DFT results

With r2SCAN+rVV10, we obtain for rubidium tetraiodozincate (Rb2ZnI4) [P21/m] a shear modulus G of 4.5 GPa, an elastic modulus of 12.0 GPa, a Poisson's coefficient ν of 0.33, a D_calc of 4.19 g/cm^3, an incompressibility K of 11.5 GPa and a universal elastic anisotropy index of 4.7.
With r2SCAN, we obtain for Sr2Cu4SnAs3 [P-4m2] a mean atomic volume of 19.4 Å³/atom.
With r2SCAN+rVV10, we obtain for RbKCl6 [P2/m] a shortest Cl–Cl distance of 2.29 Å, a K–Cl nearest-neighbor distance of 3.23 Å and a Rb–Cl nearest-neighbor distance of 3.24 Å.
With r2SCAN, we obtain for an As dopant on a Ge site (AsGe) (next to 1 Ge, 3 Rh and 5 Y) in RhY3Ge3 [P-1] (substituted fraction x = 1/12) a substitutional energy of -0.50 eV.
Calculations on SrTe [P63/mmc] (at 4.5 GPa) with PET-MAD-S 1.6 (machine-learned potential) yield a lowest ω_opt(Γ) (< 0 if imaginary) of 95.69 cm⁻¹.
Calculations on TbNd2Rb3S6 [C2/m] with r2SCAN+rVV10 (remark: 4f levels left out) yield an energy above hull (E_hull) of 3 meV atom⁻¹ and a D_calc of 4.36 g/cm^3.
Calculations on CaI2 (0001) with a KYS2 (10-14) overlayer with r2SCAN+rVV10 yield an ideal work of separation (W_sep) of 0.214 J/m^2, a shortest interatomic distance across the interface of 3.50 Å and a potential step due to the interface dipole of 0.195 eV.
With r2SCAN+rVV10, we obtain for InTeS [P21/c] a mean atomic volume of 27.6 Å³/atom.
With r2SCAN, we obtain for the (10-11) surface of Hf5CN4 [R-3m] (ending in N over Hf, N, Hf and C) an E_vac − E_F of 3.69 eV.
Calculations on AlNi2AgO4 [I-42m] with BEEF-vdW yield a theoretical band gap E_g of 0.00 eV.
Calculations on a 2D slab of ordered InTe0.5Se0.5 [Cm] (1 ML) with r2SCAN+D3(BJ) yield a cleavage energy of 0.33 J/m^2.
With r2SCAN, we obtain for RuTcHf2 [Fm-3m] a reflectance at 450 nm of 50 %, a reflectance at 550 nm of 52 %, a reflectance at 633 nm of 46 % and a reflectance at 650 nm of 45 %.